Calculated properties

Formula & Symmetry & Method & Result \\
\hline
C₁₉H₁₈O₃ & #2 & r2SCAN+rVV10 & C 2p orbital occupancy per atom 2.8; DOS-weighted average of E − E_VBM over occupied C 2p states -5.05 eV; H 1s orbital occupancy per atom 0.7; DOS-weighted average of E − E_VBM over occupied H 1s states -5.70 eV; O 2p orbital occupancy per atom 4.3; DOS-weighted average of E − E_VBM over occupied O 2p states -4.43 eV \\
KCoVCl₆ & #5 & r2SCAN+U+rVV10 & K 3p orbital occupancy per atom 6.0; DOS-weighted average of E − E_VBM over occupied K 3p states -12.06 eV; Co 3d orbital occupancy per atom 7.2; DOS-weighted average of E − E_VBM over occupied Co 3d states -3.26 eV; V 3d orbital occupancy per atom 3.4; DOS-weighted average of E − E_VBM over occupied V 3d states -1.87 eV \\
Cs2RbSnSb2 & Ibam & r2SCAN+rVV10 & Cs 5p orbital occupancy per atom 6.0; occupied Cs 5p band centre relative to EF -10.45 eV; Rb 4p orbital occupancy per atom 6.0; occupied Rb 4p band centre relative to EF -12.95 eV; Sn 5s orbital occupancy per atom 1.7; occupied Sn 5s band centre relative to EF -7.16 eV \\
BaSrAuI & #160 & r2SCAN+rVV10 & Ba 5p orbital occupancy per atom 6.0; DOS-weighted average of E − E_VBM over occupied Ba 5p states -14.34 eV; Au 5d orbital occupancy per atom 9.8; DOS-weighted average of E − E_VBM over occupied Au 5d states -4.80 eV; I 5p orbital occupancy per atom 5.7; DOS-weighted average of E − E_VBM over occupied I 5p states -4.78 eV \\
ordered MoTe₀.₅SeS₀.₅ & #156 & r2SCAN+rVV10 & Mo 4d orbital occupancy per atom 5.3; occupied Mo 4d band centre relative to EF -3.26 eV; Te 5s orbital occupancy per atom 1.8; occupied Te 5s band centre relative to EF -11.49 eV; Te 5p orbital occupancy per atom 4.0; occupied Te 5p band centre relative to EF -3.42 eV \\
K2MnSe2S & P-1 & r2SCAN+rVV10 & K 3p orbital occupancy per atom 6.0; DOS-weighted average of E − E_VBM over occupied K 3p states -13.39 eV; Mn 3d orbital occupancy per atom 5.5; DOS-weighted average of E − E_VBM over occupied Mn 3d states -2.77 eV; Se 4p orbital occupancy per atom 4.9; DOS-weighted average of E − E_VBM over occupied Se 4p states -1.66 eV \\
C₂₀H₂₀Cl₂N₄PtS₄ & #2 & r2SCAN+rVV10 & C 2p orbital occupancy per atom 2.6; DOS-weighted average of E − E_VBM over occupied C 2p states -5.59 eV; S 3p orbital occupancy per atom 4.2; DOS-weighted average of E − E_VBM over occupied S 3p states -2.84 eV; Cl 3p orbital occupancy per atom 5.7; DOS-weighted average of E − E_VBM over occupied Cl 3p states -1.46 eV \\
Y₇In₃N₂ & #65 & DFT-r2SCAN & N 2p orbital occupancy per atom 4.1; occupied N 2p band centre relative to EF -3.93 eV \\
CoIr₂ & #8 & DFT-r2SCAN & Co 3d orbital occupancy per atom 7.6; occupied Co 3d band centre relative to EF -2.85 eV; Ir 5d orbital occupancy per atom 7.9; occupied Ir 5d band centre relative to EF -3.87 eV \\
SrTeSe₂ & #36 & r2SCAN+rVV10 & Te 5s orbital occupancy per atom 1.9; DOS-weighted average of E − E_VBM over occupied Te 5s states -11.56 eV; Te 5p orbital occupancy per atom 3.9; DOS-weighted average of E − E_VBM over occupied Te 5p states -3.47 eV; Se 4p orbital occupancy per atom 4.8; DOS-weighted average of E − E_VBM over occupied Se 4p states -2.72 eV \\
bismuth oxysulfide & #15 & DFT-r2SCAN & Bi 6s orbital occupancy per atom 1.8; DOS-weighted average of E − E_VBM over occupied Bi 6s states -8.99 eV; Bi 6p orbital occupancy per atom 1.5; DOS-weighted average of E − E_VBM over occupied Bi 6p states -3.66 eV; O 2p orbital occupancy per atom 5.0; DOS-weighted average of E − E_VBM over occupied O 2p states -2.99 eV \\
BaLaZn2Si2 & P-3m1 & DFT-r2SCAN & Ba 5p orbital occupancy per atom 6.0; occupied Ba 5p band centre relative to EF -13.85 eV; La 5d orbital occupancy per atom 2.3; occupied La 5d band centre relative to EF -2.28 eV; La 4f orbital occupancy per atom 0.2; occupied La 4f band centre relative to EF -1.71 eV \\